DFT results

Crystal	Symmetry	Functional	Result
Si3GeSn2	#8	LAK	volume of the unit cell (12 atoms) 310.1 Å³
Nd2NiGa12	#125	r2SCAN meta-GGA	volume of the unit cell 553.2 Å³; number of atoms in the cell 30
Pt2Cu3Ni3	#69	EAM (force field)	volume of the unit cell (32 atoms) 372.1 Å³
MgAl2O4	#63	PET-MAD-S 1.6 (machine-learned potential)	volume of the unit cell 238.5 Å³; number of atoms in the cell 28; volume per atom 8.519 Å³
MoRh3	#221	r2SCAN meta-GGA	volume of the unit cell (4 atoms) 56.16 Å³
Sc6Be16Ge7	P-6	r2SCAN meta-GGA	volume of the unit cell 380.5 Å³; number of atoms in the cell 29
SnVO4	#2	r2SCAN+U	volume of the unit cell (12 atoms) 129.8 Å³
Nb3Cr2In	#51	r2SCAN meta-GGA	volume of the unit cell 403.9 Å³; number of formula units Z 4
Ca3CoN3	P63/m	r2SCAN meta-GGA	volume of the unit cell (Z = 2) 220.5 Å³
FrLuSe2	P63/mmc	r2SCAN+SOC	volume of the unit cell (8 atoms) 255.5 Å³
BN	Fm-3m	DFT-LDA	volume of the unit cell 41.56 Å³; number of atoms in the cell 8; volume per atom 5.194 Å³
Bi2Se3	#12	SevenNet-0+D3(BJ) (machine-learned potential)	volume of the unit cell 542.2 Å³; number of formula units Z 4
Pd5Co3Ni2	#65	DFT (PBE)	volume of the unit cell (Z = 2) 266.1 Å³
Mg3HgS4	#65	PET-OMat-S (machine-learned potential)	volume of the unit cell 303.9 Å³; number of formula units Z 2
Sr2SbI	#166	HSE06 hybrid DFT	volume of the unit cell (hexagonal axes, 12 atoms) 484.9 Å³
ScInN2	P3m1	DFT (PBEsol)	volume of the unit cell 59.03 Å³; number of formula units Z 1
WMn2In	P4/mmm	DFT-LDA	volume of the unit cell 54.51 Å³; number of formula units Z 1; volume per atom 13.63 Å³
LiTlCo2F8	#65	r2SCAN+U	volume of the unit cell (24 atoms) 298.6 Å³
Ta3S4	C2/m	MACE-MPA-0 (machine-learned potential)	volume of the unit cell (14 atoms) 243.0 Å³; volume per atom 17.35 Å³
NaHgSbS4	I-4	HSE06 hybrid DFT	volume of the unit cell (Z = 2) 420.2 Å³
La5Lu3Si8O28	P1	SevenNet-0 (machine-learned potential)	volume of the unit cell (44 atoms) 581.1 Å³
Ca5In2P6	Pbam	r2SCAN meta-GGA	volume of the unit cell 608.4 Å³; number of atoms in the cell 26
Mo2N	#166	PET-OMAD-S (machine-learned potential)	volume of the unit cell (hexagonal axes) 104.7 Å³; number of formula units Z 3
Mn4O5(OH)3	#1	r2SCAN+U	volume of the unit cell (15 atoms) 135.4 Å³; volume per atom 9.030 Å³
Ta	#229	DFT (PBEsol)	volume of the unit cell 35.30 Å³; number of atoms in the cell 2; volume per atom 17.65 Å³
Hf2ZrTiO8	#6	MACE-MPA-0 (machine-learned potential)	volume of the unit cell 138.9 Å³; number of formula units Z 1
SnNbTe4	P-6m2	optB88-vdW	volume of the unit cell (6 atoms) 187.9 Å³
CoAsS	#29	r2SCAN meta-GGA	volume of the unit cell 172.0 Å³; number of atoms in the cell 12
TaV2In	F-43m	r2SCAN meta-GGA	volume of the unit cell 269.8 Å³; number of formula units Z 4
Mn2MoF7	C2	r2SCAN meta-GGA	volume of the unit cell (40 atoms) 547.2 Å³
Cu2CdGeSSe3	#8	r2SCAN meta-GGA	volume of the unit cell (16 atoms) 355.8 Å³; volume per atom 22.24 Å³
SnPbSTe	#31	rev-vdW-DF2	volume of the unit cell 236.3 Å³; number of formula units Z 2